Task: estimate the DFT (LDA) result for a (001)-oriented surface of CoTi2S4 (C2/m) (15.3 Å thin film).
Answer: N(E) within ~0.2 eV of E_F 0.576 states/eV per atom